r²SCAN+rVV10 gives Sc2BiSe (P6_3/mmc, #194) a unit cell volume (8 atoms) of 189.4 Å³.